Computed values

With r2SCAN, we obtain for Y3Ge2Se (space group Immm, no. 71) an interband contribution to ε2 at 0.5 eV of 38, an interband contribution to ε2 at 0.75 eV of 20, an interband contribution to ε2 at 1 eV of 14, an interband contribution to ε2 at 1.25 eV of 12, an interband contribution to ε2 at 1.5 eV of 9.2 and an interband contribution to ε2 at 2 eV of 8.2.
With DD-RSH-CAM, we obtain for O vacancy in DyOF (space group R-3m) (remark: further charges may be stable; 4f levels left out) a charge-state transition level (-/2-) referenced to the VBM of 7.41 eV and a charge-state transition level (-/2-) under the CBM of 1.08 eV.
With HSE06, we obtain for Al2AsSb (space group P3m1, no. 156) (+0.5% biaxial strain in the (0001) plane) a calculated band-gap energy of 0.9 eV.
With r2SCAN, we obtain for MnBe12 (space group I4/mmm) a mean Bader atomic volume of manganese of 12.8 Å³ and a mean Bader atomic volume of beryllium of 3.7 Å³.
With r²SCAN+rVV10 shifted to the HSE06 gap, we obtain for C12H4Cl8CrN2 (space group C2/c, no. 15) a calculated blueshift of the absorption onset from the bandgap of 0.04 eV, an energy at which direct absorption first reaches 10 per micrometre of 2.18 eV, an α_dir(589 nm) of 0.00 per μm and a theoretical maximum power conversion efficiency of a 0.5 μm thick solar cell from direct absorption of 18.9 %.
With r2SCAN, we obtain for SrTaO2N (space group Cc) an energy above hull (E_hull) of 0.0 meV/atom, a cohesive energy of the solid of 6.72 eV/atom, a theoretical density of 7.94 g cm⁻³ and a SOC-corrected formation energy of -2.674 eV/atom.
Calculations on CsCl-type EuCd with r2SCAN yield an elastic modulus c11 of 50.5 GPa, an elastic modulus c12 of 26.1 GPa and an elastic modulus c44 of 30.8 GPa.
Calculations on CaTiSi2O7 (space group C2, no. 5) with r2SCAN yield an electron effective mass of 19.00 mₑ.
With r²SCAN + spin-orbit coupling, we obtain for free carriers (electrons) in BaCu2SiTe4 (space group I222, no. 23) (remark: The undoped crystal's own electrons and holes change the coefficient by 10 μV/K or more up to 10¹⁸ per cm³ at 300 K, up to 10¹⁹ at 600 K and up to 10¹⁹ at 900 K, and the second set's often at heavier doping and lower temperature too. Those values hang on the gap, and on giving electrons and holes the same relaxation time. r2SCAN usually makes a gap too narrow. HSE06 gives these bands a gap of 0.59 eV) a Seebeck coefficient α for a doping density of 1e+18/cm³ at 300 K of -146 μV/K, a Seebeck coefficient α for a doping density of 1e+19/cm³ at 300 K of -160 μV/K and a Seebeck coefficient α for a doping density of 1e+20/cm³ at 300 K of -48 μV/K.
Calculations on Zr6NbZn intermetallic (space group Fmmm, no. 69) with r2SCAN yield an absolute value of eQV_zz/h at the zinc nucleus of 1.26 MHz and a highest Zn NQR frequency of 0.337 MHz.
With r2SCAN, we obtain for Tl2Ag2F7 (thallium silver fluoride) (space group Cmmm, no. 65) a free-carrier plasma frequency of 2.59 eV, a square root of the mean-square Fermi velocity of 6.10 ×10⁵ m/s, a resistivity–mean free path product (ρλ) of 45.1 ×10⁻¹⁶ Ω m², a minimum plasma frequency of 1.41 eV, a maximum plasma frequency of 3.18 eV and a product of resistivity and electron mean free path along the most favourable axis of 30.7 ×10⁻¹⁶ Ω m².
With EAM (force field), we obtain for a (0001)-oriented surface of Ta2W3 intermetallic (space group R-3m, no. 166) (13.9 Å film) a surface energy σ of 3.1 J m-2.
With r²SCAN+D3(BJ)-ATM, we obtain for BaSbTe2F (space group P21/c, no. 14) a calculated Eg (direct) of 0.723 eV.
In experiments on Ag2SO4 (Fddd), the formation enthalpy is -715 kJ/mol (orthorhombic, 298 K). With BEEF-vdW, we obtain for orthorhombic Ag2SO4 an E_f of -0.9 eV/atom.
Calculations on Fe5CoPt2 (space group I4/mmm) with r2SCAN yield a Co spin moment magnitude (with SOC) of 1.99 μ_B, a Pt spin moment magnitude (with SOC) of 0.45 μ_B and a net spin magnetic moment including spin–orbit interaction of 17.72 μB per formula unit.
With r²SCAN+rVV10, we obtain for BiGa2Se4 (bismuth gallium selenide) (space group P4/nnc, no. 126) a Bi 6s orbital occupancy per atom of 1.9, a VBM-referenced center of mass of the occupied Bi 6s partial DOS of -9.83 eV, a Bi 6p orbital occupancy per atom of 2.5, a VBM-referenced center of mass of the occupied Bi 6p partial DOS of -2.39 eV, a Ga 4s orbital occupancy per atom of 1.0 and a VBM-referenced center of mass of the occupied Ga 4s partial DOS of -6.79 eV.